DFT results

monoclinic RuErH5 (C2/m) / DFT-r2SCAN (remark: 4f moments left out) / total spin moment: 0.00 μB/formula unit
monoclinic PuSc2K3S6 (C2/m) / DFT-r2SCAN / total spin moment: 0.00 μB/formula unit
trigonal InFeNiZnO5 (P3m1) / r2SCAN+U / total spin moment: 0.00 μB/formula unit
A15 InNb3 / DFT-r2SCAN / total spin moment: 0.00 μB/formula unit
rhombohedral Ga2Sr3O6 (R-3c) / HSEsol / total spin moment: 0.00 μB/formula unit
monoclinic Rb2TeSe4 (C2/m) / r2SCAN+rVV10 / total spin moment: 0.00 μB/formula unit
NaLiUBr6 (P-31c) / r2SCAN+U / total spin moment: 2.00 μB/formula unit
triclinic NiMn11P23N (P1) / DFT-r2SCAN / total spin moment: 0.00 μB/formula unit
tetragonal InCuLiF6 (P42nm) / r2SCAN+U / total spin moment: 0.00 μB/formula unit
hexagonal AgY3GeS7 (P63) / DFT-HSE06 / total spin moment: 0.00 μB/formula unit
trigonal Hf4Zn2N3 (P-3m1) / DFT-r2SCAN / total spin moment: 0.00 μB/formula unit
tetragonal AlY2Ge2 (P4/mbm) / DFT-r2SCAN / total spin moment: 0.00 μB/formula unit
Mg3In2Se6 (R3) / DFT-r2SCAN / total spin moment: 0.00 μB/formula unit
rhombohedral CuLaF6 (R-3m) / DFT-PBEsol (remark: other calculations of this phase find no net moment) / total spin moment: 2.0 μB/formula unit
monoclinic TcY8Si7O28 (Cm) / r2SCAN0 (remark: the magnetic order is undecided) / total spin moment: 1.00 μB/formula unit
hexagonal SnCoFe (P63/mmc) / DFT-PBEsol / total spin moment: 3.10 μB/formula unit
cubic ZnAgCr4Te8 (F-43m) / r2SCAN+rVV10 (remark: another spin order may be lower) / total spin moment: 11.56 μB/formula unit
Ba3TaNbCrO9 (P3m1) / DFT-r2SCAN (remark: another spin order may be lower) / total spin moment: 2.00 μB/formula unit
CsIr2Sn2 (I4/mmm) / DFT-r2SCAN / total spin moment: 0.00 μB/formula unit
monoclinic CoAgNa2F6 (P21/c) / DFT-r2SCAN / total spin moment: 0.00 μB/formula unit
WSe3Br6 (R-3) / r2SCAN+rVV10 / total spin moment: 0.00 μB/formula unit
monoclinic TcRb2Br4F2 (C2/m) / r2SCAN+rVV10 / total spin moment: 0.00 μB/formula unit
rhombohedral Zn3CuTe3Br (R3m) / r2SCAN+rVV10 / total spin moment: 0.00 μB/formula unit
rhombohedral SnCo3Cs2F12 (R-3m) / PBE+U (remark: another spin order may be lower) / total spin moment: 3.01 μB/formula unit